DFT results

Task: estimate the r2SCAN result for orthorhombic SrNi2In in Pmma.
Answer: cell volume V 159.2 Å³, number of formula units Z 2 and volume per atom 19.90 Å³

Q: What does r²SCAN+rVV10 give for orthorhombic Sr2Bi2Se5 in Pnma?
A: The volume of the conventional unit cell (36 atoms) is 1056 Å³.

Task: estimate the PBE result for monoclinic CdMn5Te6 in C2/m.
Answer: unit cell volume (24 atoms) 573.8 Å³

Q: What does r2SCAN give for monoclinic MnCo2Pt5Ni2 in P2/m?
A: The cell volume (10 atoms) is 135.4 Å³.

Task: estimate the AM05 result for monoclinic CsKSb2O4 in C2 (remark: doubtful: it relaxed to a cell whose proportions differ from the given one's by over 8%).
Answer: volume of the unit cell 368.9 Å³ and number of formula units Z 2

Q: What does LDA give for monoclinic CoNiSi4 in C2/m?
A: The unit cell volume is 295.8 Å³, the number of formula units Z is 4 and the volume per atom is 12.32 Å³.

Task: estimate the MACE-MPA-0+D3(BJ) (machine-learned potential) result for monoclinic LiNbSO in C2/m.
Answer: unit cell volume 410.5 Å³, number of formula units Z 8 and volume per atom 12.83 Å³

Task: estimate the PET-OMAD-S (machine-learned potential) result for tetragonal ZrVSi in P4/nmm.
Answer: unit cell volume 95.56 Å³ and number of atoms in the cell 6